Computed values

- LaRhPb₃ [I4mm]: r²SCAN conventional cell volume 276.7 Å³, number of atoms in the cell 10